First-principles data

In2Cu2IrPdZr2 [P-4m2] | PBEsol | cell volume V 133.6 Å³ | number of atoms in the cell 8
Cd3PbS4 [Pm-3m] | LDA | cell volume V (8 atoms) 165.7 Å³
PdFeSbO5 [Cc] | r2SCAN+U+rVV10 | cell volume V 377.0 Å³ | number of formula units Z 4
Ga3AlBa2O8 [P3] | PBEsol | cell volume V 216.8 Å³ | number of formula units Z 1 | volume per atom 15.49 Å³
Tl2HgCs2Te2 [C2/m] | r2SCAN+rVV10 | cell volume V 589.0 Å³ | number of formula units Z 2
Ba2ZrNbO6 [Fm-3m] | PBEsol | cell volume V (40 atoms) 565.6 Å³ | volume per atom 14.14 Å³
MnP2S8 [P-1] | r2SCAN+rVV10 | cell volume V (Z = 1) 242.4 Å³
Ni3Sr2 [P-3m1] | PBEsol | cell volume V 121.3 Å³ | number of formula units Z 1